Simulation summary

Within r²SCAN, Cu₂GeMg₂ (space group C2/c) is found to have an ε″ (interband, 0.5 eV) of 62, an ε″ (interband, 0.75 eV) of 52, an ε″ (interband, 1 eV) of 35, an ε″ (interband, 1.25 eV) of 30, an ε″ (interband, 1.5 eV) of 24 and an ε″ (interband, 2 eV) of 20.

Within r²SCAN, SrIrZn (space group Imma) is found to have an ε″ (interband, 0.5 eV) of 67, an ε″ (interband, 0.75 eV) of 55, an ε″ (interband, 1 eV) of 30, an ε″ (interband, 1.25 eV) of 26, an ε″ (interband, 1.5 eV) of 23 and an ε″ (interband, 2 eV) of 17.

SrRu2B2 (space group I4/mmm) was studied in r²SCAN, where its ε″ (interband, 3 eV) equals 8.9 and its ε″ (interband, 5 eV) equals 8.1.

Within r²SCAN, CrNb₃Ru₂ (space group Cmmm) is found to have an ε″ (interband, 0.5 eV) of 86, an ε″ (interband, 0.75 eV) of 54, an ε″ (interband, 1 eV) of 42, an ε″ (interband, 1.25 eV) of 36, an ε″ (interband, 1.5 eV) of 36 and an ε″ (interband, 2 eV) of 42.

Pb₃SeZr₅ (space group P6₃/mcm) was studied in r²SCAN, where its ε″ (interband, 0.5 eV) equals 56, its ε″ (interband, 0.75 eV) equals 49, its ε″ (interband, 1 eV) equals 29, its ε″ (interband, 1.25 eV) equals 23, its ε″ (interband, 1.5 eV) equals 20 and its ε″ (interband, 2 eV) equals 17.

BaCuZn (space group P-6m2) was studied in r²SCAN, where its ε″ (interband, 0.5 eV) equals 36, its ε″ (interband, 0.75 eV) equals 31, its ε″ (interband, 1 eV) equals 37, its ε″ (interband, 1.25 eV) equals 32, its ε″ (interband, 1.5 eV) equals 15 and its ε″ (interband, 2 eV) equals 9.5.

AuHfZn₂ (space group F4̄3m) was studied in r²SCAN, where its ε″ (interband, 0.5 eV) equals 0.11, its ε″ (interband, 0.75 eV) equals 2.1, its ε″ (interband, 1 eV) equals 17, its ε″ (interband, 1.25 eV) equals 22, its ε″ (interband, 1.5 eV) equals 28 and its ε″ (interband, 2 eV) equals 16.

Within r²SCAN, Al₃Ir₂La (space group P6/mmm) is found to have an ε″ (interband, 3 eV) of 6.8 and an ε″ (interband, 5 eV) of 9.3.

Within r²SCAN, AuIrMg₂ (space group I4/mmm) is found to have an ε″ (interband, 3 eV) of 9.8 and an ε″ (interband, 5 eV) of 4.0.

CuIn8 (space group I4/mmm) was studied in r²SCAN, where its ε″ (interband, 0.5 eV) equals 220, its ε″ (interband, 0.75 eV) equals 95, its ε″ (interband, 1 eV) equals 59, its ε″ (interband, 1.25 eV) equals 45, its ε″ (interband, 1.5 eV) equals 32 and its ε″ (interband, 2 eV) equals 13.

Y3Zn9Ga2 (space group Immm) was studied in r²SCAN, where its ε″ (interband, 0.5 eV) equals 84, its ε″ (interband, 0.75 eV) equals 57, its ε″ (interband, 1 eV) equals 42, its ε″ (interband, 1.25 eV) equals 28, its ε″ (interband, 1.5 eV) equals 25 and its ε″ (interband, 2 eV) equals 20.

Within r²SCAN, AlAu₃Bi₂ (space group Pm) is found to have an ε″ (interband, 0.5 eV) of 70, an ε″ (interband, 0.75 eV) of 68, an ε″ (interband, 1 eV) of 51, an ε″ (interband, 1.25 eV) of 40, an ε″ (interband, 1.5 eV) of 43 and an ε″ (interband, 2 eV) of 31.